## 4H SiC(11-20) on a SiO2(10-10) [P3_221] substrate
r2SCAN+rVV10 with HSE06 band edges results
conduction band lineup (SiC measured from SiO2): -1.92 eV

## R-3m Bi2Te3(0001) on P63/mmc WSe2(0001)
r2SCAN+rVV10 with HSE06 band edges results
conduction band lineup (Bi2Te3 measured from WSe2): -1.41 eV

## CuAlSe2(110) [I-42d] on an AlP(110) [F-43m] substrate
r2SCAN+rVV10 results
remark: this method missed its lab check
conduction band lineup (CuAlSe2 measured from AlP): 0.33 eV

## InP(110) [F-43m] on a Ge(110) [Fd-3m] substrate
r2SCAN+rVV10 results
remark: this method missed its lab check
conduction band lineup (InP measured from Ge): -0.12 eV
experiment: the interface of Ge with InP: conduction band offset = 0.04 eV (Ge's edge is the higher, (110) face, amorphous Ge on InP(110), photoemission)

## GaAs(110) [F-43m] on a BeTe(110) [F-43m] substrate
r2SCAN+rVV10 with dielectric-dependent hybrid r2SCAN band edges results
remark: this method missed its lab check
conduction band lineup (GaAs measured from BeTe): -0.99 eV